Formula & Symmetry & System & Method & Result & measured \\
\hline
orthorhombic AuMg3Zn2 & Amm2, No. 38 & - & r²SCAN & softest optical mode frequency at q = 0 (negative if unstable) 75.27 cm⁻¹ & - \\
rhombohedral PbSi8C & R3m, No. 160 & - & r²SCAN & softest optical mode frequency at q = 0 (negative if unstable) 44.46 cm⁻¹ & - \\
reidite (ZrSiO4) & I41/a & - & HSE & softest optical mode frequency at q = 0 (negative if unstable) 201.9 cm⁻¹ & - \\
tetragonal Ta4Pd & I4/m, No. 87 & - & PET-OMat-S (machine-learned potential) & softest optical mode frequency at q = 0 (negative if unstable) 110.6 cm⁻¹ & - \\
Cu2Al2Se3Te & C2 & - & PET-MAD-S 1.6 (machine-learned potential) & softest optical mode frequency at q = 0 (negative if unstable) 55.42 cm⁻¹ & - \\
TiAuIn & P63/mmc & - & PET-OMat-S (machine-learned potential) & softest optical mode frequency at q = 0 (negative if unstable) 49.78 cm⁻¹ & - \\
tetragonal CrAsSiO & P4/nmm, No. 129 & - & r²SCAN & softest optical mode frequency at q = 0 (negative if unstable) 30.82 cm⁻¹ & - \\
rhombohedral Y2In2BN5 & R-3m, No. 166 & - & PET-OMAD-S (machine-learned potential) & softest optical mode frequency at q = 0 (negative if unstable) -496.8 cm⁻¹ & - \\
trigonal HfZrSnSe6 & P312, No. 149 & -1% biaxial strain in the (0001) plane & PET-OMat-S+D3(BJ) (machine-learned potential) & softest optical mode frequency at q = 0 (negative if unstable) 42.26 cm⁻¹ & - \\
InAl4P3As2 & Imm2 & -2.4% biaxial strain in the (001) plane & GGA-PBEsol & softest optical mode frequency at q = 0 (negative if unstable) 59.81 cm⁻¹ & - \\
2H-aluminum phosphide & - & - & GGA-PBEsol & softest optical mode frequency at q = 0 (negative if unstable) 99.04 cm⁻¹; average lattice thermal conductivity at 300 K 75.30 W/m·K; lattice thermal conductivity perpendicular to the c axis at 300 K 75.98 W/m·K; c-axis phonon thermal conductivity κph at T = 300 K 73.92 W/m·K; directionally averaged lattice thermal conductivity at 300 K without isotope scattering 75.30 W/m·K & AlP (F-43m): thermal conductivity 0.9 W/(cm K) (300 K); AlP (zincblende, F-43m): thermal conductivity 90 W/(m K) (298 K) \\
hexagonal zirconium monoxide & P-62m, No. 189 & -0.8% uniaxial strain along [1-100] & r²SCAN & softest optical mode frequency at q = 0 (negative if unstable) 190.3 cm⁻¹ & - \\
cubic PtAg3 & Pm-3m, No. 221 & at 2 GPa & r²SCAN & softest optical mode frequency at q = 0 (negative if unstable) 114.4 cm⁻¹ & - \\
tetragonal Cu2CdGeTe4 & I-42m, No. 121 & +1.6% uniaxial strain along [001] & LDA & softest optical mode frequency at q = 0 (negative if unstable) 44.30 cm⁻¹ & - \\
FrCsAt2 & P4/mmm & +1.6% biaxial strain in the (001) plane, other dimensions held & r²SCAN & softest optical mode frequency at q = 0 (negative if unstable) 26.39 cm⁻¹; average electronic part of the relative permittivity 3.373; n_avg (long-wavelength limit, mean over directions) 1.837; birefringence Δn (ne − no) -0.001 & - \\
cubic Pb3As4 & P-43m, No. 215 & - & rev-vdW-DF2 & softest optical mode frequency at q = 0 (negative if unstable) 40.52 cm⁻¹ & - \\